Computed values

- In₃GaN₂As₂ in Amm2: HSE06 hybrid DFT volume 20.0 Å³ per atom
- NaLaVO₄ in P4/nmm, -2.25% [001] uniaxial strain, lateral dimensions fixed: r2SCAN meta-GGA (remark: not the ground state) lowest optical phonon at the zone centre (negative if imaginary) 69.13 cm⁻¹
- Co3Ni in Fm-3m: r2SCAN meta-GGA density 8.98 g/cm³, energy above competing phases 66 meV/atom, cohesive energy 4.66 eV/atom, states at Fermi level 0.81 per eV per atom
- TaCrP in Pnma: DFT (PBEsol) resistivity at 300 K 63.0 μΩ cm
- Mn₂CoB₂ in P4/mbm: r2SCAN meta-GGA shear modulus 160 GPa, Young's modulus 387 GPa
- CuHgZnF₆ in C2/c: r2SCAN+U electrons per atom (filled shells, F 2p) 5.7, band centre from the valence band top (filled shells, F 2p) -3.14 eV
- Ti₂MoGa in P4/mmm: MS2 volume 15.6 Å³ per atom
- LuRu2RhB2 in Cmmm: BLYP volume 13.6 Å³ per atom
- Ba₂TeF₂ in I4/mmm: r2SCAN+rVV10 mean phonon frequency (Ba) 97 cm-1, mean phonon frequency (Te) 82 cm-1, mean phonon frequency (F) 227 cm-1
- La₆YCd in R32: a learned potential, harmonic, on a structure that the potential relaxed and DFT didn't lowest optical phonon at Γ (negative if imaginary) by a learned potential 7 cm⁻¹, highest phonon at Γ without the LO shift by a learned potential 120 cm⁻¹, lowest phonon among the waves that double the cell (negative if imaginary) by a learned potential 29 cm⁻¹, most imaginary phonon (negative, or 0 if there is none) by a learned potential 0 cm⁻¹, top of the phonon spectrum by a learned potential 123 cm⁻¹, mean phonon frequency by a learned potential 73 cm⁻¹
- K₂UAsS₅ in Cmc2₁: r2SCAN+rVV10 field gradient Vzz (As) -20.7 ×10²¹ V/m², field gradient's asymmetry (As) 0.29, quadrupole coupling size (As) 156 MHz, highest NQR line (As) 79.0 MHz
- CoRh₂Ir in I4/mmm: r2SCAN meta-GGA log moment slope with log volume 1.01, hydrostatic bulk modulus 270 GPa
- SrCoF₅ in C2/c: r2SCAN+U distance to the next valence band of its spin 0.16 eV
- BaNiPtP₃ in P2₁/c: DFT (PBEsol) energy of formation -0.81 eV per atom
- Al₂S₃ (aluminium sulfide) in R3̄c: AFQMC on cohesion (against r2SCAN) correction by AFQMC to the cohesive energy 0.11 eV per atom
- Co5Ir2 in C2/m: r2SCAN meta-GGA shear modulus 103 GPa, Young's modulus 269 GPa, Poisson ratio 0.30, density 13.2 g/cm³, hydrostatic bulk modulus 226 GPa, universal anisotropy index 0.97